Simulation summary

PtMo2Nb in Ama2 by MACE-MPA-0 (machine-learned potential) => volume of the unit cell (16 atoms) 261.3 Å³
PbIr3Ca2 in R-3m by rMS-RPBEl => volume of the unit cell (hexagonal axes, Z = 3) 357.6 Å³
RhNiCeAs2 in P4/nmm by DFT (r2SCAN) => volume of the unit cell 175.7 Å³, number of atoms in the cell 10
Ga2MgLi4 in R-3m by DFT (r2SCAN) => volume of the unit cell (hexagonal axes, Z = 3) 358.1 Å³
Ti4Zn3CaO12 in Im-3 by r²SCAN+U => volume of the unit cell 412.0 Å³, number of atoms in the cell 40, volume per atom 10.30 Å³
WAlSr3N5 in P21/c by DFT (r2SCAN) => volume of the unit cell (40 atoms) 661.6 Å³
Ni2Pd3VSi3 in Amm2 by DFT-PBEsol => volume of the unit cell 233.0 Å³, number of atoms in the cell 18, volume per atom 12.94 Å³
Co3Hf2Ge in P63/mmc by DFT (r2SCAN) => volume of the unit cell (12 atoms) 164.8 Å³